Computed values

compound; space group; functional; result
ScNi₂Ge₃; I4/mmm, tetragonal; DFT-r2SCAN; "unit-cell volume (Z = 4) 371.3 Å³; volume per atom 15.47 Å³"
Ta₆W₅Al; Immm, orthorhombic; DFT-HSE06; "volume of the unit cell (24 atoms) 402.7 Å³; volume per atom 16.78 Å³"
NbW2Mo2; Cm; DFT-r2SCAN; "unit cell volume (10 atoms) 161.8 Å³; volume per atom 16.18 Å³"
LaF₃; P6₃/mmc, hexagonal; DFT-r2SCAN; unit-cell volume (Z = 2) 109.9 Å³
Ag₂Sn₃; P-3m1, trigonal; DFT-r2SCAN; "cell volume 122.3 Å³; number of atoms in the cell 5"
Ga₅PSb₄; P4/mmm, tetragonal; rev-vdW-DF2; "unit cell volume 220.6 Å³; number of atoms in the cell 10; volume per atom 22.06 Å³"
CsSnF₃; Pm-3m, cubic; PBE+SOC; cell volume V (Z = 1) 110.9 Å³
body-centered cubic Na; -; PET-OMat-S (machine-learned potential); "unit cell volume 73.87 Å³; number of atoms in the cell 2; volume per atom 36.93 Å³"
TlHgBr₃; P2₁/m, monoclinic; r²SCAN+rVV10; cell volume V (10 atoms) 328.7 Å³
Ga5NSb4; Imm2; DFT-r2SCAN; "unit cell volume (Z = 2) 491.7 Å³; volume per atom 24.59 Å³"
InGa₃PSb₃; Cm, monoclinic; MACE-MPA-0 (machine-learned potential); "cell volume 463.6 Å³; number of formula units Z 2; volume per atom 28.98 Å³"
SrPd4AlSn2; R-3m; DFT-r2SCAN; "cell volume V (hexagonal axes) 482.2 Å³; number of atoms in the cell 24"
Ba2SrCaO4; P4/mmm; DFT-r2SCAN; "unit-cell volume 150.0 Å³; number of formula units Z 1; volume per atom 18.75 Å³"
KCuS₂; Cmcm, orthorhombic; DFT-PBEsol; volume of the unit cell (Z = 4) 457.9 Å³
NaRhTe₂; R-3m, rhombohedral; DFT-r2SCAN; "unit-cell volume (hexagonal axes) 304.7 Å³; number of atoms in the cell 12; volume per atom 25.39 Å³"
AlGa₄As₅; I-4, tetragonal; DFT-r2SCAN; "conventional cell volume 455.6 Å³; number of formula units Z 2"